Li2VF6 (P42/mnm) was studied in r2SCAN+U, where its electron effective mass m* equals 19.00 m_e.